| compound | space group | case | theory | remark | result |
|---|---|---|---|---|---|
| Tl2UI2Br4 | C2/m | - | r2SCAN+U shifted to the HSE06 gap | - | b-axis refractive index at 589 nm 2.06; refractive index for 589 nm light polarised at an angle of 47° to the a-axis 2.06; n at 589 nm along the indicatrix axis 14° from the crystallographic c axis 2.09 |
| LaPdAuGe2 | P4/nmm | - | r²SCAN | - | B_0 111 GPa |
| Cu₄₃Ni₁₆Zr₁₁B₃₀ metallic glass (at.%) | - | - | r²SCAN | a learned potential made the glass; not converged | thermopower at room temperature 0.5 uV/K |
| IrZnGa2 | Cmcm | - | r²SCAN | - | C11 149 GPa; C12 99.4 GPa; C13 99.4 GPa; C22 291 GPa; C23 98.0 GPa; C33 249 GPa |
| Y5SnTe4 | I4/m | neutral point defect Sn_i, 30-atom cell, chemical potentials of the pure elements | HSE06 | doubtful: it includes the strain energy of another functional's geometry | formation energy E_f 3.15 eV |
| GeSb2Te4 | R3m | - | vdW-DF-cx | - | V/N 30.3 Å³ per atom |
| PrWN3 | Pnma | - | r²SCAN | - | shear modulus of elasticity 114 GPa; E 297 GPa |
| TiPtSi | Pnma | - | r2SCAN + spin-orbit coupling | The undoped crystal's own electrons and holes change the coefficient by 10 μV/K or more up to 10²¹ per cm³ at 300 K, up to 10²¹ at 600 K and up to 10²¹ at 900 K, and the second set's often at heavier doping and lower temperature too. Those values hang on the overlap, and on giving electrons and holes the same relaxation time. HSE06 gives these bands no gap | undoped electrical conductivity over relaxation time along the a axis at room temperature 15 ×10¹⁸ per Ω m s; undoped electrical conductivity over relaxation time along the a axis at 600 K 19 ×10¹⁸ per Ω m s; undoped electrical conductivity over relaxation time along the a axis at 900 K 25 ×10¹⁸ per Ω m s; b-axis electrical conductivity per relaxation time σ/τ of the undoped material at room temperature 25 ×10¹⁸ per Ω m s; b-axis electrical conductivity per relaxation time σ/τ of the undoped material at 600 K 34 ×10¹⁸ per Ω m s; b-axis electrical conductivity per relaxation time σ/τ of the undoped material at 900 K 44 ×10¹⁸ per Ω m s |
| TlSrO2Cl | P21/m | - | r²SCAN | - | formation energy relative to the convex hull 61 meV atom⁻¹; energy of cohesion 4.01 eV per atom; mass density 5.06 g/cc; spin-orbit-corrected formation energy per atom -1.823 eV per atom |
| LaRu2In2B | P4/mmm | - | r²SCAN | - | average Bader charge of La 1.50 e; average Bader charge of Ru -0.49 e; average Bader charge of In -0.06 e; average Bader charge of B -0.40 e |
| In0.875Ga0.125As0.375P0.625/InP on InP(001) | - | - | HSE06 + spin-orbit coupling | - | CBM of InP relative to In0.875Ga0.125As0.375P0.625 0.193 eV; VBM of In0.875Ga0.125As0.375P0.625 relative to InP 0.206 eV; calculated energy gap of In0.875Ga0.125As0.375P0.625 0.985 eV; calculated energy gap of InP 1.384 eV |
| AgInGeTe4 | I-4 | at 600 K | r2SCAN+rVV10 | - | κ_lat (a axis) 1.1 W m-1 K-1; κ_ph ∥ b 1.1 W m-1 K-1; κ_L along c 0.93 W m-1 K-1 |